DFT results

Task: estimate the r2SCAN meta-GGA result for CsTaCl2F4 [P42/mcm].
Answer: r2SCAN gap without the coupling 4.73 eV

Q: What does r2SCAN meta-GGA give for schafarzikite-type ZnSb2O4?
A: The r2SCAN gap without the coupling is 3.03 eV.

Task: estimate the r2SCAN meta-GGA result for La2Hf2O5Te2 [I4/mmm].
Answer: r2SCAN gap without the coupling 1.64 eV

Q: What does r2SCAN meta-GGA give for CuPt-ordered In2AsP?
A: The r2SCAN gap without the coupling is 0.54 eV.

Q: What does r2SCAN meta-GGA give for BiPb2Rb2Sb [#156]?
A: The r2SCAN gap without the coupling is 0.47 eV.

Task: estimate the r2SCAN meta-GGA result for Na2CdGeS4 [I-4].
Answer: r2SCAN gap without the coupling 2.87 eV

Q: What does r2SCAN meta-GGA give for GaAl2P3O12 [#5]?
A: The r2SCAN gap without the coupling is 5.97 eV.

Q: What does r2SCAN meta-GGA give for PtNa2Br4 [#139]?
A: The r2SCAN gap without the coupling is 1.68 eV.

Task: estimate the r2SCAN meta-GGA result for KTP-type RbTiO5As.
Answer: r2SCAN gap without the coupling 3.61 eV

Q: What does r2SCAN meta-GGA give for InLiCs2As2 [#72]?
A: The r2SCAN gap without the coupling is 1.34 eV.

Task: estimate the r2SCAN meta-GGA result for Ag3(AsF6)I2 [C2/m].
Answer: r2SCAN gap without the coupling 2.09 eV

Task: estimate the r2SCAN meta-GGA result for KNaGe2Cl6 [C2/c].
Answer: r2SCAN gap without the coupling 4.00 eV